{"compound": "LiSnN", "space_group": "P63mc", "method": "r2SCAN+rVV10", "net magnetic moment [μB per formula unit]": 0.00}
{"compound": "Li2In3SbO8", "space_group": "R-3m", "method": "r2SCAN meta-GGA", "magnetic moment [μB per formula unit]": 0.00}
{"compound": "W3Re", "space_group": "Pm-3n", "method": "r2SCAN meta-GGA", "net moment [μB/formula unit]": 0.00}
{"compound": "Hf3FeRh2", "space_group": "P4/mmm", "method": "r2SCAN+SOC", "remark": "doubtful", "magnetic moment [μB/formula unit]": 1.31}
{"compound": "TiCoNiAl", "space_group": "F-43m", "method": "PBEsol+SOC", "total spin moment [μB/formula unit]": 0.23}
{"compound": "Y2HgTl", "space_group": "Fm-3m", "method": "r2SCAN meta-GGA", "remark": "the magnetic order is undecided", "net moment [μB/formula unit]": 0.59}
{"compound": "NaSrRh4B4", "space_group": "F222", "method": "r2SCAN meta-GGA", "net magnetic moment [μB per formula unit]": 0.00}
{"compound": "ilmenite-type CoMnO3", "method": "DFT (PBEsol)", "magnetic moment [μB per formula unit]": 0.00}
{"compound": "(C2H10N2)Br2", "space_group": "C2/m", "method": "r2SCAN+D4", "net moment per formula unit [μB]": 0.00}
{"compound": "CaTbGaTe4", "space_group": "Pnma", "method": "r2SCAN+rVV10", "remark": "4f moments left out", "net magnetic moment [μB/formula unit]": 0.00}
{"compound": "Ba3V2O6", "space_group": "I4/mmm", "method": "HSE06 hybrid DFT", "remark": "another spin order may be lower", "net moment per formula unit [μB]": 4.00}
{"compound": "TlAgF2", "space_group": "C2/c", "method": "r2SCAN+rVV10", "magnetic moment per formula unit [μB]": 0.00}
{"compound": "AgCr3O8", "space_group": "C2/m", "method": "r2SCAN+U", "total magnetic moment [μB per formula unit]": 0.00}
{"compound": "U2BeN", "space_group": "Cmcm", "method": "r2SCAN meta-GGA", "remark": "the magnetic order is undecided", "magnetic moment per formula unit [μB]": 0.00}
{"compound": "Mg4Mn3CdS4Te4", "space_group": "Cm", "method": "DFT (PBEsol)", "remark": "another spin order may be lower", "magnetic moment [μB/formula unit]": 15.00}
{"compound": "La2Co2O3S2", "space_group": "I4/mmm", "method": "HSE06 hybrid DFT", "remark": "not the ground state", "total magnetic moment [μB per formula unit]": 6.00}
{"compound": "MnPd2Ga", "space_group": "I4/mmm", "method": "DFT-LDA", "magnetic moment [μB/formula unit]": 3.94}
{"compound": "FeTaO4", "space_group": "Pnc2", "method": "r2SCAN+U", "net moment per formula unit [μB]": 0.00}
{"compound": "CsErTe2", "space_group": "R-3m", "method": "DFT (PBEsol)", "remark": "other calculations of this phase find no net moment", "total magnetic moment [μB per formula unit]": 2.81}
{"compound": "LiMgAsO4", "space_group": "Pnma", "method": "HSE06 hybrid DFT", "net magnetic moment [μB/formula unit]": 0.00}
{"compound": "FeF4", "space_group": "Cmmm", "method": "r2SCAN meta-GGA", "remark": "not the ground state", "magnetic moment [μB per formula unit]": 0.00}
{"compound": "CsMoO2F3", "space_group": "Imma", "method": "HSE06 hybrid DFT", "magnetic moment [μB per formula unit]": 0.00}
{"compound": "Rb2HfO2(O2)", "space_group": "C2/c", "method": "PBE0", "total magnetic moment [μB per formula unit]": 0.00}
{"compound": "kesterite Cu2ZnSnSe4", "space_group": "I-4", "method": "r2SCAN meta-GGA", "total magnetic moment [μB per formula unit]": 0.00}